At the r2SCAN meta-GGA level, AlBeAsTe (R3m, rhombohedral) shows a volume of the conventional unit cell (hexagonal axes, Z = 6) of 547.9 Å³ and a volume per atom of 22.83 Å³.
According to DFT (PBEsol), the potassium cadmium chloride KCdCl3 (Pm-3m, cubic) has a volume of the conventional unit cell of 137.2 Å³ and a number of formula units Z of 1.
According to HSE06 hybrid DFT, the La-Cu-Al compound La2CuAl3 (Cm, monoclinic) has a volume of the conventional unit cell (12 atoms) of 275.1 Å³.
At the PET-OMat-S (machine-learned potential) level, the Sc-Ag-Al compound Sc5Ag4Al (P4/mmm, tetragonal) shows a volume of the conventional unit cell (10 atoms) of 201.6 Å³.
According to r2SCAN meta-GGA, the Ti-Pd-Ag compound Ti6PdAg2 (I4/mmm, tetragonal) has a volume of the conventional unit cell of 301.1 Å³ and a number of atoms in the cell of 18.
At the HSE06 hybrid DFT level, Hf2GeN (P6_3/mmc, hexagonal) shows a volume of the conventional unit cell (Z = 2) of 121.4 Å³.
At the r2SCAN+rVV10 level, the cesium sodium tin bromide CsNaSnBr6 (P312, trigonal) shows a volume of the conventional unit cell (9 atoms) of 354.2 Å³.
According to DFT (PBE), SnAl4 (I4/mmm) has a volume of the conventional unit cell of 190.8 Å³ and a number of atoms in the cell of 10.
At the HSE06 hybrid DFT level, the cesium sodium zinc phosphide CsNaZn2P2 (P4mm, tetragonal) shows a volume of the conventional unit cell of 148.6 Å³ and a number of formula units Z of 1.
At the DFT (PBEsol) level, LuBS3 (R-3c, rhombohedral) shows a volume of the conventional unit cell (hexagonal axes) of 612.2 Å³ and a number of formula units Z of 6.
According to r2SCAN+D4, cubic LuH2 has a volume of the conventional unit cell (12 atoms) of 122.5 Å³ and a volume per atom of 10.21 Å³.
At the LAK level, Sn2GePb5 (P3m1) shows a volume of the conventional unit cell (Z = 1) of 329.9 Å³.